Compound	Symmetry	Method	ΔE_f [eV per atom]
TiScN2	#166	PET-MAD-S 1.6 (machine-learned potential)	-2.12